DFT results

Compound & Space group & Functional & Incompressibility [GPa] \\
\hline
Ag1 F6 S1 & Fm$\bar{3}$m & DFT (PBEsol) & 38 \\
Al2 Au3 Sr1 & Pnma & r2SCAN meta-GGA & 83 \\
Au1 Ba1 Cu1 Zn1 & R3m & SevenNet-l3i5 (machine-learned potential) & 48 \\
ZnFeCrO4 & Imma & r2SCAN+U & 191 \\